Simulation summary

1. orthorhombic barium yttrium copper telluride BaYCuTe3 in Cmcm, Mg on the Cu site: HSE transition level ε(0/+) measured from the VBM 1.13 eV, transition level ε(0/+) measured down from the CBM 0.03 eV
2. tetragonal dysprosium cobalt boride DyCo2B2 in I4/mmm: r²SCAN r2SCAN square-wire resistivity ρ (w = 8 nm, T = 300 K) 20.8 μΩ-cm
3. hexagonal Bi2Ge3O9 in P63/m, Al on the Ge site: r2SCAN with HSE06 band edges (remark: further charges may be stable) zero-phonon line for electron capture in charge state 0 3.58 eV, reorganization energy for electron capture by the q = 0 defect 1.22 eV, mean phonon energy ħω for electron capture at q = 0 48 meV, classical barrier for nonradiative electron capture in the 0 charge state 1.14 eV, peak photon energy emitted if electron capture by the 0 charge state is radiative 2.36 eV, 300 K emission peak width (FWHM) for capture of a CBM electron by the 0 charge state 0.67 eV
4. WSeS in P-6m2, 2 + 2 superlattice: PET-OMAD-S+D3(BJ) (machine-learned potential) lattice thermal conductivity at 300 K, averaged over x, y and z 68.97 W/m-K, basal-plane (⊥ c) lattice thermal conductivity at T = 300 K 101.8 W/m-K, κL,c(300 K) 3.347 W/m-K, isotropic average of the lattice thermal conductivity tensor at 300 K in the absence of isotopic disorder 80.81 W/m-K
5. orthorhombic Nb2Co5Ni intermetallic in Cmmm: GGA-PBEsol average DOS within approximately ±0.4 eV of the Fermi level 1.196 states/eV per atom, spin polarisation of the electronic states near the Fermi level -31.53 %, Voigt–Reuss–Hill shear modulus 102.2 GPa, isotropic Young's modulus in the Voigt–Reuss–Hill (VRH) scheme 267.6 GPa, highest Gamma-point phonon wavenumber of the calculated cell 261.0 cm^-1, largest on-site spin moment 0.998 μ_B
6. tetragonal MgMnPd14 intermetallic in P4/mmm: r²SCAN number of electrons in occupied 3d states per Mn atom 5.4, band center ε_3d − EF of occupied Mn states -2.88 eV, number of electrons in occupied 4d states per Pd atom 9.3, band center ε_4d − EF of occupied Pd states -2.56 eV
7. monoclinic GeSbSe2I in C2/m: r2SCAN+rVV10 absolute value of eQV_zz/h at the iodine nucleus 430 MHz, highest ν_NQR(I) 125 MHz
8. Sr4SnO6 in R-3c, (02-21) surface, ending in O (out of Sr2O2) over O and Sr, from the bulk band edges: r²SCAN surface EA 1.57 eV
9. triclinic Na3LuBrCl5 in P1: r2SCAN+D3(BJ)-ATM+SOC formation energy -2.29 eV/atom
10. triclinic K2As2Se3S in P1: r2SCAN+rVV10 energy separation ΔE to the next valence band 0.17 eV
11. MgHgSi2P4 in I-4: HSE calculated band gap Eg 2.18 eV
12. orthorhombic Nb5O12F in Pmma: r²SCAN (remark: has imaginary modes) minimum phonon frequency (negative if imaginary) -166 cm^-1, highest phonon frequency ω_max 973 cm^-1, ωLO,max at Γ 955 cm^-1
13. LaPd4Sn12 in Im-3: r²SCAN bandgap calculated with spin–orbit coupling (SOC) 0.00 eV
14. ScGe2 in Cmcm, (130) surface: r²SCAN γ_surf 1.07 J m-2
15. monoclinic copper scandium telluride Cu2ScTe3 in C2/m: HSE calculated band gap Eg 0.00 eV
16. CaSn5Se6 in C2/m, electrons: r2SCAN + spin-orbit coupling (remark: The undoped crystal's own electrons and holes change the coefficient by 10 μV/K or more up to 10¹⁹ per cm³ at 600 K and up to 10¹⁹ at 900 K, and the second set's often at heavier doping and lower temperature too. Those values hang on the gap, and on giving electrons and holes the same relaxation time. r2SCAN usually makes a gap too narrow. HSE06 gives these bands a gap of 0.35 eV) S at carrier concentration 1e+18 cm⁻³ and T = 900 K -2 uV/K, S at carrier concentration 1e+19 cm⁻³ and T = 900 K -152 uV/K, S at carrier concentration 1e+20 cm⁻³ and T = 900 K -203 uV/K, S at carrier concentration 1e+21 cm⁻³ and T = 900 K -77 uV/K
17. Rh5Ir3 in P4/mmm: r²SCAN formation energy -0.02 eV/atom
18. tetragonal barium dysprosium palladium oxide BaDy2PdO5 in P4/mbm: HSE (remark: 4f levels left out) calculated Eg (direct) 4.15 eV, bandgap calculated with spin–orbit coupling (SOC) 3.99 eV
19. KEuPdO3 in C2/m, (001) surface, ending in K over O: r²SCAN γ_surf 0.46 J m-2
20. orthorhombic vanadium hydride VH in Cccm: GGA-PBEsol (remark: without LO-TO splitting) ω_max(Γ) 1638 cm^-1
21. cubic thorium iridium chloride Th6IrCl15 in Im-3m: r2SCAN+rVV10 average electron effective mass 8.60 m0
22. monoclinic SiSe2 in P21/c: r2SCAN+rVV10 and r2SCAN effective LO phonon energy ħω_LO 46 meV
23. NaNbOCl4 in C2: r2SCAN+rVV10 mean net atomic charge of Na from Bader analysis 0.91 e, mean net atomic charge of Nb from Bader analysis 2.61 e, mean net atomic charge of O from Bader analysis -1.07 e, mean net atomic charge of Cl from Bader analysis -0.61 e
24. tetragonal thorium cobalt germanide ThCo2Ge2 in I4/mmm: r²SCAN absolute value of eQV_zz/h at the cobalt nucleus 31.8 MHz, highest ν_NQR(Co) 6.82 MHz, EFG tensor eigenvalue Vzz for Ge 8.70 ×10²¹ V/m², asymmetry parameter η of the Ge EFG tensor 0.00, absolute value of eQV_zz/h at the germanium nucleus 41.2 MHz, highest ν_NQR(Ge) 6.87 MHz